Calculated properties

Within derived from the RPA on formation and cohesion (on r2SCAN's orbitals), Cu$_{3}$RuS$_{8}$ in R-3 is found to have a RPA-calculated energy of formation per atom of sulfur of -0.45 eV.